compound & symmetry & case & theory & remark & result \\
\hline
K3CuPd2F9 & C2/m & - & r2SCAN & - & effective mass of electrons along the crystallographic b axis 1.6 m0; electron effective mass along the c axis 2.2 m0 \\
Mg₂GaVO₆ & R3 & on the lattice of Mg2InVO6 & PBEsol & - & static ε_r 25.4 \\
Hf₂Ge₀.₇₅Si₀.₂₅ & I4/mcm & random solid solution & r2SCAN & - & mean nearest-neighbor Hf–Ge bond distance 2.82 angstrom; mean nearest-neighbor Hf–Si bond distance 2.80 angstrom; average Ge–Ge nearest-neighbor distance 2.65 angstrom; mean nearest-neighbor Ge–Si bond distance 2.61 angstrom; average Si–Si nearest-neighbor distance 2.55 angstrom \\
SrPuF₅ & C2/c & - & r2SCAN+U & - & V/N 14.7 Å^3/atom \\
ordered LiCaBr₀.₅Cl₂.₅ & P1 & - & r2SCAN+rVV10 & - & calculated band gap E_g 6.06 eV \\
MnNi₁₄As & P4/mmm & - & r2SCAN + SOC & - & spin magnetization μ₀M 0.83 T \\
NaAlTe2 & C2 & - & r2SCAN & without LO-TO splitting & highest-frequency Γ mode without LO–TO splitting 360 cm-1 \\
LiRhI₄ & C2/m & - & r2SCAN+rVV10 & - & principal EFG component V_zz at the Li site 0.057 ×10²¹ V/m²; electric field gradient asymmetry η at the lithium nucleus 0.41; modulus of the lithium nuclear quadrupole coupling e²Qq/h 0.055 MHz; highest nuclear quadrupole resonance frequency of lithium 0.028 MHz; principal EFG component V_zz at the Rh site -5.83 ×10²¹ V/m²; electric field gradient asymmetry η at the rhodium nucleus 0.12 \\